Computed values

## VRh₅Zn₄ (P4/mmm)
r2SCAN meta-GGA results
shear elastic modulus: 70.4 GPa
Young's modulus (Y): 189 GPa
Poisson's coefficient ν: 0.35
density ρ: 10.3 g/cc
bulk modulus under hydrostatic loading: 204 GPa
universal elastic anisotropy index: 1.7

## Sr₂InTiS₅ (Cmc2₁)
HSE06 hybrid DFT results
clamped-ion dielectric permittivity ε(∞): 5.58
refr. index: 2.36
birefringence: 0.088
optical reflectivity at photon energies below Eg: 0.164
electronic polarizability: 30.2 Å³ per formula unit

## Pt3Pd7 (Amm2)
DFT (PBEsol) results
electronic density of states near the Fermi level (within about 0.2 eV): 1.919 states/eV per atom

## niobium pentoxide (P1̄), at 12 GPa
HSE06+D3 results
cell parameter a: 3.783 Å
b lattice parameter: 4.032 Å
c lattice constant: 5.154 Å
density ρ: 6.082 g/cc
mean nearest-neighbour distance: 1.857 Å
d_min(O–first shell): 1.826 Å
observed: Nb2O5 (phase not stated) at ambient pressure: density = 4.47 g/cm³ (given as specific gravity)